tetragonal As2 Cu1 Th1 (P4/nmm, tetragonal) by DFT (r2SCAN) => unit cell volume 161.6 Å³, number of formula units Z 2
hexagonal Ge5 Pb1 Se6 (P-62m, hexagonal) by r2SCAN+rVV10 => volume of the conventional unit cell (Z = 1) 281.0 Å³, volume per atom 23.41 Å³
Li2CrF4 (C2/m) by r2SCAN+U => cell volume 156.4 Å³, number of formula units Z 2, volume per atom 11.17 Å³
Rb2AgBiCl6 (Fm-3m) by DFT (r2SCAN) => cell volume (40 atoms) 1236 Å³
Y2Ta7Ir3B8 (Pmmm) by DFT (PBE) => volume of the unit cell 259.8 Å³, number of atoms in the cell 20, volume per atom 12.99 Å³
trigonal Ba1 O8 Pd1 V2 (P-3, trigonal) by DFT (r2SCAN) => volume of the conventional unit cell (Z = 1) 170.2 Å³, volume per atom 14.18 Å³
orthorhombic Be1 Br3 Cs1 (Immm, orthorhombic) by r2SCAN+rVV10 => unit cell volume (Z = 4) 638.0 Å³, volume per atom 31.90 Å³
hexagonal Mg1 Na2 Pb1 (P6$_3$/mmc, hexagonal) by r2SCAN+rVV10 => cell volume V 224.4 Å³, number of atoms in the cell 8